Simulation summary

Compound, Symmetry, Theory, Result
CmTiO₄, No. 13, r²SCAN, energy above the ground-state hull 104 meV atom⁻¹; E_coh 6.42 eV/atom; DOS(E_F) 0.34 per eV per atom; band-structure Sommerfeld coefficient γ_band 0.96 ×10⁻⁴ k_B/K per atom; mass density 8.24 g/cm³; total magnetic moment 6 μB per formula unit
copper scandium selenide (CuSc₂Se₄), No. 227, r²SCAN, energy above the ground-state hull 51 meV atom⁻¹; E_coh 4.57 eV/atom; DOS(E_F) 0.38 per eV per atom; band-structure Sommerfeld coefficient γ_band 6.30 mJ/(mol K²); mass density 4.84 g/cm³
AgNbSe2, P63/mmc, r²SCAN, energy above the ground-state hull 57 meV atom⁻¹; E_coh 4.29 eV/atom; DOS(E_F) 0.15 per eV per atom; band-structure Sommerfeld coefficient γ_band 1.48 mJ/(mol K²); mass density 6.83 g/cm³
Ba2PtGa, P21/m, r²SCAN, energy above the ground-state hull 50 meV atom⁻¹; E_coh 3.84 eV/atom; DOS(E_F) 0.84 per eV per atom; band-structure Sommerfeld coefficient γ_band 7.88 mJ/(mol K²); mass density 6.87 g/cm³; DFT+SOC formation energy -0.670 eV/atom
magnesium vanadium boride (MgVB₁₄), No. 74, r²SCAN, energy above the ground-state hull 88 meV atom⁻¹; E_coh 5.96 eV/atom; DOS(E_F) 0.11 per eV per atom; band-structure Sommerfeld coefficient γ_band 4.3 mJ/(mol K²); mass density 3.04 g/cm³
tantalum rhodium telluride (TaRhTe₄), No. 31, r²SCAN+rVV10, energy above the ground-state hull 0.0 meV atom⁻¹; E_coh 4.50 eV/atom; DOS(E_F) 0.13 per eV per atom; band-structure Sommerfeld coefficient γ_band 1.86 mJ/(mol K²); mass density 8.27 g/cm³; DFT+SOC formation energy -0.469 eV/atom
Pa3Ni4Si4, Immm, r²SCAN, energy above the ground-state hull 0.0 meV atom⁻¹; E_coh 5.89 eV/atom; DOS(E_F) 0.76 per eV per atom; band-structure Sommerfeld coefficient γ_band 19.6 mJ/(mol K²); mass density 9.63 g/cm³; DFT+SOC formation energy -0.791 eV/atom
yttrium platinum copper silicide (Y₂Pt₄CuSi₃), No. 115, r²SCAN, energy above the ground-state hull 8 meV atom⁻¹; E_coh 5.96 eV/atom; DOS(E_F) 0.42 per eV per atom; band-structure Sommerfeld coefficient γ_band 9.9 mJ/(mol K²); mass density 10.69 g/cm³; DFT+SOC formation energy -1.060 eV/atom
chromium rhodium carbide (Cr₂Rh₂C), No. 166, r²SCAN, energy above the ground-state hull 90 meV atom⁻¹; E_coh 5.12 eV/atom; DOS(E_F) 0.72 per eV per atom; band-structure Sommerfeld coefficient γ_band 8.45 mJ/(mol K²); mass density 9.43 g/cm³
MoNiPt4, P2/c, r²SCAN, energy above the ground-state hull 85 meV atom⁻¹; E_coh 5.67 eV/atom; DOS(E_F) 0.66 per eV per atom; band-structure Sommerfeld coefficient γ_band 9.30 mJ/(mol K²); mass density 17.63 g/cm³; DFT+SOC formation energy -0.159 eV/atom
Ag₄Au₄In intermetallic, No. 139, r²SCAN, energy above the ground-state hull 20 meV atom⁻¹; E_coh 3.16 eV/atom; DOS(E_F) 0.28 per eV per atom; band-structure Sommerfeld coefficient γ_band 5.85 mJ/(mol K²); mass density 13.81 g/cm³; DFT+SOC formation energy -0.097 eV/atom
praseodymium cobalt germanide (Pr₂Co₃Ge₅), No. 72, r²SCAN, energy above the ground-state hull 11 meV atom⁻¹; DOS(E_F) 0.52 per eV per atom; band-structure Sommerfeld coefficient γ_band 12.3 mJ/(mol K²); mass density 7.97 g/cm³; M_tot (excl. 4f) 0.91 μB per formula unit